Simulation summary

| compound | symmetry | case | theory | result |
|---|---|---|---|---|
| MgVO2 | R-3m | - | r2SCAN+U | mean electron mass 0.41 m_e |
| InS | Pnnm | conduction electrons | r2SCAN+SOC | Seebeck coefficient at 600 K (doping 1e+18 per cm³) -534 μV/K; Seebeck coefficient at 600 K (doping 1e+19 per cm³) -337 μV/K; Seebeck coefficient at 600 K (doping 1e+20 per cm³) -156 μV/K |
| YCuMg14O16 | P4/mmm | - | HSE | computed band gap 2.19 eV |
| Ba2Sr2Ca3 | R-3m | - | r²SCAN | bulk over shear modulus 1.81; longitudinal sound speed 2.86 km/s; transverse sound speed 1.61 km/s; mean sound speed 1.80 km/s; Debye temperature 143 K; minimum lattice thermal conductivity 0.24 W/(m K) |